DFT results

Li3In (I4/mmm)
functional: PW91
cell volume: 148.7 Å³
number of atoms in the cell: 8
volume per atom: 18.59 Å³

In4S3 (Cmc2_1)
functional: r2SCANh
cell volume: 734.2 Å³
number of formula units Z: 4

Ti3Si (P4_2/n)
functional: PBEsol
cell volume: 506.9 Å³
number of formula units Z: 8

BaAg2O4 (I4_1/a)
functional: HSE06
cell volume: 421.1 Å³
number of atoms in the cell: 28
volume per atom: 15.04 Å³

Na2KPdCl5F (Cm)
functional: SevenNet-l3i5 (machine-learned potential)
cell volume (20 atoms): 516.9 Å³

YCu3O6 (C2/m)
functional: r²SCAN
cell volume (20 atoms): 256.8 Å³

Cs2SiP2 (Ibam)
functional: r²SCAN
cell volume (Z = 4): 669.0 Å³

La2Cu3Ga5 (P-4m2)
functional: r²SCAN
cell volume (Z = 1): 188.7 Å³
volume per atom: 18.87 Å³

Sc3Zr4N8 (P-1)
functional: r²SCAN
cell volume: 186.6 Å³
number of formula units Z: 1

Ba2SrSiO (P4/mmm)
functional: r2SCAN+rVV10
cell volume: 143.8 Å³
number of formula units Z: 1

Cu2IrGa (P4/mmm)
functional: MS-B86bl
cell volume: 50.94 Å³
number of formula units Z: 1

TaRuRhAl (P4mm)
functional: PBEsol
cell volume (Z = 1): 57.41 Å³

A15 Nb3Si (Pm-3n)
functional: r²SCAN
cell volume (8 atoms): 132.5 Å³
volume per atom: 16.56 Å³

HgGeO3 (R-3)
functional: HSE06+D3
cell volume (hexagonal axes): 347.7 Å³
number of formula units Z: 6

TaWSe2Te2 (P-6m2)
functional: r2SCAN+rVV10
cell volume (Z = 1): 142.8 Å³

Cu3Se2Te (P3m1)
functional: PBEsol
cell volume (Z = 2): 243.4 Å³